crystal & space group & method & remark & result \\
\hline
rhombohedral potassium iodate & - & PBE0 & - & unit cell volume (hexagonal axes, Z = 3) 276.1 Å³; volume per atom 18.41 Å³ \\
Si₁₆C₁₅N & Pm, No. 6 & r²SCANh & - & unit cell volume 659.8 Å³; number of formula units Z 2; volume per atom 10.31 Å³ \\
Heusler AlCo₂Ti & Fm3̄m, No. 225 & SevenNet-0 (machine-learned potential) & - & unit cell volume (Z = 4) 198.2 Å³ \\
Sn2CGe & Pm & PET-OMat-S (machine-learned potential) & - & unit cell volume 161.8 Å³; number of formula units Z 2 \\
Ba2Ni5Ge4 & C2/m & DFT (PBE) & - & unit cell volume (22 atoms) 426.1 Å³; volume per atom 19.37 Å³ \\
CuFeSe2 & P-42m & PET-OMat-S (machine-learned potential) & not the ground state & unit cell volume 171.4 Å³; number of formula units Z 2; volume per atom 21.43 Å³ \\
NaCl-type potassium iodide & - & PBE+D3(BJ) & - & unit cell volume (Z = 4) 344.8 Å³; volume per atom 43.10 Å³ \\
Na₂Sr(OH)₂S·6H₂O & Pm, No. 6 & r²SCAN+rVV10 & - & unit cell volume 244.9 Å³; number of formula units Z 1 \\
Au₃AgS₈ & Amm2, No. 38 & rev-vdW-DF2 & - & unit cell volume (Z = 2) 491.6 Å³ \\
GaC₂N & P222₁, No. 17 & DFT (PBEsol) & - & unit cell volume 65.68 Å³; number of formula units Z 2; volume per atom 8.210 Å³ \\
V3Ir5 & Amm2 & DFT (PBE) & - & unit cell volume 223.7 Å³; number of atoms in the cell 16 \\
C₂₆H₂₆F₂N₂S₃ & P1̄, No. 2 & rVV10 & - & unit cell volume (Z = 2) 1232 Å³; volume per atom 10.44 Å³ \\
Zr₂MnIn₂S₆ & C2/m, No. 12 & SevenNet-0 (machine-learned potential) & not the ground state & unit cell volume (Z = 2) 535.9 Å³ \\
chalcopyrite BeSiAs₂ & - & r2SCAN meta-GGA & - & unit cell volume (Z = 4) 302.9 Å³ \\
Nb₄SrO₆ & P4/mmm, No. 123 & r2SCAN meta-GGA & - & unit cell volume (Z = 2) 282.7 Å³ \\
Ba4TiN4 & P-1 & r2SCAN meta-GGA & - & unit cell volume (18 atoms) 382.0 Å³ \\
AlGaN₂ & P4/mmm, No. 123 & DFT (PBEsol) & - & unit cell volume 35.50 Å³; number of formula units Z 1 \\
AlIn₂N₃ & P3m1, No. 156 & DFT (PBEsol) & - & unit cell volume 165.4 Å³; number of formula units Z 2 \\
Mn₂Y₂C₃ & C2/m, No. 12 & r2SCAN meta-GGA & - & unit cell volume 187.3 Å³; number of atoms in the cell 14 \\
PtTaSe₄ & P2/m, No. 10 & PBE+D3(BJ) & - & unit cell volume 130.4 Å³; number of atoms in the cell 6 \\
2H-tungsten(IV) telluride & - & DFT-LDA & - & unit cell volume 145.7 Å³; number of formula units Z 2 \\
ZnCdTl₂F₆ & P4/mmm, No. 123 & r²SCAN+SOC & - & unit cell volume 156.2 Å³; number of formula units Z 1; volume per atom 15.62 Å³ \\
Rh₂Si & Pnma, No. 62 & BLYP & - & unit cell volume (Z = 4) 171.1 Å³ \\
lithium nickel dioxide (LiNiO₂) & C2/m, No. 12 & r2SCAN meta-GGA & - & unit cell volume (8 atoms) 66.24 Å³ \\